HSE06 gives SmGdO2S (P3m1) (remark: 4f levels left out) a calculated minimum vertical gap between the valence and conduction bands of 4.21 eV.